Computed values

We ran r²SCAN+rVV10+SOC on HfTiInAl in I4/mmm and found that its cell volume is 296.4 Å³ and its number of formula units Z is 4.
We ran DFT-r2SCAN on MgNi3 in P6_3/mmc and found that its cell volume (8 atoms) is 94.91 Å³.
We ran PET-MAD-S 1.6+D3(BJ) (machine-learned potential) on delafossite CuInO2 and found that its cell volume (hexagonal axes, 12 atoms) is 162.0 Å³ and its volume per atom is 13.50 Å³.
When Cs3Ca2I7 in I4/mmm is calculated with r²SCAN+rVV10, the cell volume (24 atoms) is 1148 Å³.
When Lu2Mo3O12 in Pbcn is calculated with PBE0, the cell volume is 1376 Å³ and the number of formula units Z is 4.
When SiC in P6_3/mmc is calculated with DFT-r2SCAN, the cell volume is 33.23 Å³ and the number of formula units Z is 2.
When Rb2H in R-3m is calculated with r²SCAN+rVV10, the cell volume (hexagonal axes, 9 atoms) is 391.7 Å³.
We ran r²SCAN+SOC on Cu3Ga3SiSe8 in P-4 and found that its cell volume (Z = 1) is 336.5 Å³.
When MgTaPd6 in P4/mmm is calculated with DFT-HSE06, the cell volume (8 atoms) is 121.6 Å³ and the volume per atom is 15.20 Å³.
When RhSi2 in Fm-3m is calculated with DFT-PBEsol, the cell volume (12 atoms) is 178.9 Å³ and the volume per atom is 14.91 Å³.
When In6GaP7 in R3m is calculated with DFT-PBEsol, the cell volume (hexagonal axes) is 1035 Å³, the number of atoms in the cell is 42 and the volume per atom is 24.64 Å³.
When Hf2NbCN2 in I4mm is calculated with PET-OMAD-S (machine-learned potential), the cell volume is 136.3 Å³ and the number of formula units Z is 2.
When Mo3Rh2Ni in P-6m2 is calculated with DFT-HSE06, the cell volume is 83.24 Å³ and the number of formula units Z is 1.
We ran GFN1-xTB (tight binding) on InAl2Ga2PAs4 in Cm and found that its cell volume is 461.0 Å³, its number of formula units Z is 2 and its volume per atom is 23.05 Å³.
We ran r²SCAN+rVV10 on BaYCuS3 in Cmcm and found that its cell volume is 547.0 Å³ and its number of atoms in the cell is 24.
When AuAlMn3O8 in Cm is calculated with vdW-DF-cx, the cell volume (26 atoms) is 270.2 Å³ and the volume per atom is 10.39 Å³.
When Fe6BSiGe in P-6 is calculated with DFT-r2SCAN, the cell volume (9 atoms) is 99.36 Å³ and the volume per atom is 11.04 Å³.
We ran DFT-r2SCAN on Mg4Se3 in P-43m and found that its cell volume (7 atoms) is 186.8 Å³.
When BaAcO2I in I4mm is calculated with DFT-PBEsol, the cell volume is 262.3 Å³ and the number of formula units Z is 2.
We ran rSCAN on 2H-SiGe and found that its cell volume is 85.60 Å³ and its number of formula units Z is 2.
We ran MACE-MPA-0 (machine-learned potential) on YRhGe in Pnma and found that its cell volume (12 atoms) is 229.0 Å³ and its volume per atom is 19.08 Å³.
We ran HSE06+D3 on SbSeBr in Pnma and found that its cell volume (Z = 4) is 325.1 Å³.
When WS2 in P6_3/mmc is calculated with PBE+D3(BJ), the cell volume is 104.6 Å³, the number of formula units Z is 2 and the volume per atom is 17.43 Å³.
We ran DFT-PBEsol on PtPdTl in C2/m and found that its cell volume is 203.8 Å³ and its number of formula units Z is 4.
We ran LAK on Lu in P63/mmc and found that its cell volume is 61.12 Å³ and its number of atoms in the cell is 2.
We ran r²SCAN+rVV10 on ordered WTe0.5Se1.5 in P-6m2 and found that its cell volume is 262.6 Å³ and its number of atoms in the cell is 12.
We ran DFT-r2SCAN on La2YRhO6 in P21 and found that its cell volume is 553.2 Å³ and its number of formula units Z is 4.
When wurtzite InP in P63mc is calculated with DFT-PBE, the cell volume (Z = 2) is 105.5 Å³ and the volume per atom is 26.38 Å³.
When trirutile Cr2WO6 is calculated with r²SCAN+U+rVV10, the cell volume (18 atoms) is 185.8 Å³ and the volume per atom is 10.32 Å³.
When Rb2Tl5Br7 in Immm is calculated with r²SCAN+rVV10, the cell volume is 2225 Å³ and the number of formula units Z is 4.
We ran r²SCAN+rVV10 on ordered Sn0.5Ge0.5O in Imma and found that its cell volume (32 atoms) is 495.3 Å³.
We ran DFT-r2SCAN on Zr3Sn2C2 in P-3m1 and found that its cell volume is 125.3 Å³ and its number of atoms in the cell is 7.